Formula  Symmetry  System  Functional  Calculated band gap [eV]
monoclinic LaVOTe2  C2/m  -  hybrid DFT (HSE06)  0.0
rhombohedral Li2CdSnBr6  R3  (10-10) biaxial strain, ε∥ = +1.5%, ε⊥ = 0  EV93  2.7